C24H24N4O4Si in P-1
functional: r2SCAN+rVV10
K/μ: 2.36
P-wave velocity V_P: 3.72 km s⁻¹
speed of sound (transverse waves): 1.93 km s⁻¹
Debye-averaged speed of sound: 2.16 km s⁻¹
Debye temperature (Θ_D): 305 K
minimum lattice thermal conductivity: 0.95 W m-1 K-1

Ti5Ga3 in P6_3/mcm
functional: r2SCAN
remark: metallic, and in good metals electrons carry most of the heat
K/μ: 1.45
P-wave velocity V_P: 6.53 km s⁻¹
speed of sound (transverse waves): 3.91 km s⁻¹
Debye-averaged speed of sound: 4.33 km s⁻¹
Debye temperature (Θ_D): 506 K
minimum lattice thermal conductivity: 1.2 W m-1 K-1

Ni3Zn in I4/mmm
functional: r2SCAN
remark: metallic, and in good metals electrons carry most of the heat
K/μ: 2.40
P-wave velocity V_P: 5.73 km s⁻¹
speed of sound (transverse waves): 2.97 km s⁻¹
Debye-averaged speed of sound: 3.32 km s⁻¹
Debye temperature (Θ_D): 444 K
minimum lattice thermal conductivity: 1.3 W m-1 K-1

Nb4AuSnC2 in P-6m2
functional: r2SCAN
remark: metallic, and in good metals electrons carry most of the heat
K/μ: 2.18
P-wave velocity V_P: 5.65 km s⁻¹
speed of sound (transverse waves): 3.02 km s⁻¹
Debye-averaged speed of sound: 3.37 km s⁻¹
Debye temperature (Θ_D): 403 K
minimum lattice thermal conductivity: 1.0 W m-1 K-1

LaPt4Zn6 in P-6m2
functional: r2SCAN
remark: metallic, and in good metals electrons carry most of the heat
K/μ: 4.22
P-wave velocity V_P: 3.88 km s⁻¹
speed of sound (transverse waves): 1.65 km s⁻¹
Debye-averaged speed of sound: 1.86 km s⁻¹
Debye temperature (Θ_D): 216 K
minimum lattice thermal conductivity: 0.61 W m-1 K-1

Sc2RuCu in P4/mmm
functional: r2SCAN
remark: metallic, and in good metals electrons carry most of the heat
K/μ: 2.26
P-wave velocity V_P: 5.39 km s⁻¹
speed of sound (transverse waves): 2.84 km s⁻¹
Debye-averaged speed of sound: 3.18 km s⁻¹
Debye temperature (Θ_D): 370 K
minimum lattice thermal conductivity: 0.94 W m-1 K-1

MnPF in P-1
functional: r2SCAN
K/μ: 2.60
P-wave velocity V_P: 4.96 km s⁻¹
speed of sound (transverse waves): 2.50 km s⁻¹
Debye-averaged speed of sound: 2.81 km s⁻¹
Debye temperature (Θ_D): 332 K
minimum lattice thermal conductivity: 0.88 W m-1 K-1

Ba5Ru2O10 in C222_1
functional: r2SCAN
K/μ: 2.25
P-wave velocity V_P: 4.64 km s⁻¹
speed of sound (transverse waves): 2.45 km s⁻¹
Debye-averaged speed of sound: 2.74 km s⁻¹
Debye temperature (Θ_D): 322 K
minimum lattice thermal conductivity: 0.83 W m-1 K-1

C4H9ClO2S in P2_1/c
functional: r2SCAN+rVV10
K/μ: 2.32
P-wave velocity V_P: 3.69 km s⁻¹
speed of sound (transverse waves): 1.93 km s⁻¹
Debye-averaged speed of sound: 2.16 km s⁻¹
Debye temperature (Θ_D): 299 K
minimum lattice thermal conductivity: 0.91 W m-1 K-1

potassium hexafluoroaurate in R-3m
functional: r2SCAN
K/μ: 2.23
P-wave velocity V_P: 2.69 km s⁻¹
speed of sound (transverse waves): 1.42 km s⁻¹
Debye-averaged speed of sound: 1.59 km s⁻¹
Debye temperature (Θ_D): 192 K
minimum lattice thermal conductivity: 0.50 W m-1 K-1

Ca2Fe2O7 in Imma
functional: r2SCAN+U
K/μ: 1.65
P-wave velocity V_P: 8.01 km s⁻¹
speed of sound (transverse waves): 4.64 km s⁻¹
Debye-averaged speed of sound: 5.15 km s⁻¹
Debye temperature (Θ_D): 688 K
minimum lattice thermal conductivity: 1.9 W m-1 K-1

Sc4Co3Au in P4/mmm
functional: r2SCAN
remark: metallic, and in good metals electrons carry most of the heat
K/μ: 1.83
P-wave velocity V_P: 5.09 km s⁻¹
speed of sound (transverse waves): 2.86 km s⁻¹
Debye-averaged speed of sound: 3.19 km s⁻¹
Debye temperature (Θ_D): 372 K
minimum lattice thermal conductivity: 0.93 W m-1 K-1